Simulation summary

HSE06+SOC run on Ca4Bi2O in I4/mmm finished: intrinsic carrier concentration at 600 K = 3.3e+15 cm⁻³, intrinsic carrier concentration at 900 K = 1.2e+17 cm⁻³
HSE06+SOC run on rhenium ditelluride in P1̄ finished: intrinsic carrier concentration at 600 K = 7.4e+16 cm⁻³, intrinsic carrier concentration at 900 K = 2e+18 cm⁻³
r2SCAN+SOC run on K-Mg-Bi compound KMgBi in P4/nmm (remark: The undoped crystal's own electrons and holes change the coefficient by 10 μV/K or more up to 10¹⁸ per cm³ at 600 K and up to 10¹⁹ at 900 K, and the second set's often at heavier doping and lower temperature too. Those values, of which some even have their sign reversed, hang on the gap, and on giving electrons and holes the same relaxation time. r2SCAN usually makes a gap too narrow. HSE06 gives these bands a gap of 0.46 eV) finished: intrinsic carrier concentration at 300 K = 3.1e+14 cm⁻³, intrinsic carrier concentration at 600 K = 9.5e+16 cm⁻³, intrinsic carrier concentration at 900 K = 8.8e+17 cm⁻³
r2SCAN+SOC run on CuAsO₃ in R3̄ (remark: The undoped crystal's own electrons and holes change the coefficient by 10 μV/K or more up to 10²¹ per cm³ at 300 K, up to 10²¹ at 600 K and up to 10²¹ at 900 K, and the second set's often at heavier doping and lower temperature too. Those values, of which some even have their sign reversed, hang on the overlap, and on giving electrons and holes the same relaxation time. r2SCAN can close a real gap. HSE06 gives these bands a gap of 0.80 eV; The holes are so heavy that they may hop rather than move in bands, which the calculation assumes) finished: intrinsic carrier concentration at 300 K = 1.6e+20 cm⁻³, intrinsic carrier concentration at 600 K = 2.9e+20 cm⁻³, intrinsic carrier concentration at 900 K = 4.4e+20 cm⁻³
r2SCAN+SOC run on orthorhombic SiAs2 in Pbam (remark: The undoped crystal's own electrons and holes change the coefficient by 10 μV/K or more up to 10¹⁸ per cm³ at 900 K, and the second set's often at heavier doping and lower temperature too. Those values hang on the gap, and on giving electrons and holes the same relaxation time. r2SCAN usually makes a gap too narrow. HSE06 gives these bands a gap of 1.50 eV) finished: intrinsic carrier concentration at 600 K = 5.7e+14 cm⁻³, intrinsic carrier concentration at 900 K = 6.7e+16 cm⁻³
r2SCAN+SOC run on Y₆Ge₃S₁₄ in P3 (remark: The undoped crystal's own electrons and holes change the coefficient by 10 μV/K or more up to 10¹⁸ per cm³ at 900 K, and the second set's often at heavier doping and lower temperature too. Those values hang on the gap, and on giving electrons and holes the same relaxation time. r2SCAN usually makes a gap too narrow. HSE06 gives these bands a gap of 1.98 eV; The holes are so heavy that they may hop rather than move in bands, which the calculation assumes) finished: intrinsic carrier concentration at 900 K = 6.4e+16 cm⁻³
r2SCAN+SOC run on niobium trisulfide-I in P1̄ (remark: The undoped crystal's own electrons and holes change the coefficient by 10 μV/K or more up to 10¹⁹ per cm³ at 600 K and up to 10²⁰ at 900 K, and the second set's often at heavier doping and lower temperature too. Those values, of which some even have their sign reversed, hang on the gap, and on giving electrons and holes the same relaxation time. r2SCAN usually makes a gap too narrow. HSE06 gives these bands a gap of 1.09 eV) finished: intrinsic carrier concentration at 300 K = 1.1e+16 cm⁻³, intrinsic carrier concentration at 600 K = 3e+18 cm⁻³, intrinsic carrier concentration at 900 K = 2.5e+19 cm⁻³
r2SCAN+SOC run on Bi4SnTe7 in P-3m1 (remark: The undoped crystal's own electrons and holes change the coefficient by 10 μV/K or more up to 10¹⁹ per cm³ at 300 K, up to 10²⁰ at 600 K and up to 10²⁰ at 900 K, and the second set's often at heavier doping and lower temperature too. Those values, of which some even have their sign reversed, hang on the gap, and on giving electrons and holes the same relaxation time. r2SCAN usually makes a gap too narrow. HSE06 gives these bands a gap of 0.06 eV) finished: intrinsic carrier concentration at 300 K = 5.8e+18 cm⁻³, intrinsic carrier concentration at 600 K = 2.9e+19 cm⁻³, intrinsic carrier concentration at 900 K = 6.8e+19 cm⁻³
r2SCAN+SOC run on YWB₄ (yttrium tungsten boride) in Pbam (remark: The undoped crystal's own electrons and holes change the coefficient by 10 μV/K or more up to 10¹⁸ per cm³ at 300 K, up to 10¹⁹ at 600 K and up to 10²⁰ at 900 K, and the second set's often at heavier doping and lower temperature too. Those values, of which some even have their sign reversed, hang on the gap, and on giving electrons and holes the same relaxation time. r2SCAN usually makes a gap too narrow. HSE06 gives these bands a gap of 0.44 eV) finished: intrinsic carrier concentration at 300 K = 1.7e+17 cm⁻³, intrinsic carrier concentration at 600 K = 9.8e+18 cm⁻³, intrinsic carrier concentration at 900 K = 5.7e+19 cm⁻³
HSE06+SOC run on Ag3CuIn4Te8 in P-4 finished: intrinsic carrier concentration at 600 K = 5.2e+15 cm⁻³, intrinsic carrier concentration at 900 K = 1.3e+17 cm⁻³
r2SCAN+SOC run on Heusler LiAg₂In (remark: The undoped crystal's own electrons and holes change the coefficient by 10 μV/K or more up to 10²¹ per cm³ at 300 K, up to 10²¹ at 600 K and up to 10²¹ at 900 K, and the second set's often at heavier doping and lower temperature too. Those values hang on the overlap, and on giving electrons and holes the same relaxation time. r2SCAN can close a real gap) finished: intrinsic carrier concentration at 300 K = 1.1e+22 cm⁻³, intrinsic carrier concentration at 600 K = 1.1e+22 cm⁻³, intrinsic carrier concentration at 900 K = 1.1e+22 cm⁻³
r2SCAN+SOC run on LiCuO (lithium copper oxide) in I4/mmm (remark: The undoped crystal's own electrons and holes change the coefficient by 10 μV/K or more up to 10¹⁸ per cm³ at 900 K, and the second set's often at heavier doping and lower temperature too. Those values hang on the gap, and on giving electrons and holes the same relaxation time. r2SCAN usually makes a gap too narrow. HSE06 gives these bands a gap of 2.29 eV) finished: intrinsic carrier concentration at 900 K = 2.7e+16 cm⁻³
r2SCAN+SOC run on Cu₂CdO₄ (copper cadmium oxide) in I4₁/a (remark: The undoped crystal's own electrons and holes change the coefficient by 10 μV/K or more up to 10¹⁹ per cm³ at 600 K and up to 10²⁰ at 900 K, and the second set's often at heavier doping and lower temperature too. Those values, of which some even have their sign reversed, hang on the gap, and on giving electrons and holes the same relaxation time. r2SCAN usually makes a gap too narrow. HSE06 gives these bands a gap of 1.76 eV) finished: intrinsic carrier concentration at 300 K = 1.5e+15 cm⁻³, intrinsic carrier concentration at 600 K = 1.5e+18 cm⁻³, intrinsic carrier concentration at 900 K = 2e+19 cm⁻³
r2SCAN+SOC run on AgTeSe₃ in C2/m (remark: The undoped crystal's own electrons and holes change the coefficient by 10 μV/K or more up to 10²⁰ per cm³ at 300 K, up to 10²⁰ at 600 K and up to 10²¹ at 900 K, and the second set's often at heavier doping and lower temperature too. Those values, of which some even have their sign reversed, hang on the overlap, and on giving electrons and holes the same relaxation time. r2SCAN can close a real gap. HSE06 gives these bands a gap of 0.16 eV) finished: intrinsic carrier concentration at 300 K = 5e+19 cm⁻³, intrinsic carrier concentration at 600 K = 1e+20 cm⁻³, intrinsic carrier concentration at 900 K = 1.7e+20 cm⁻³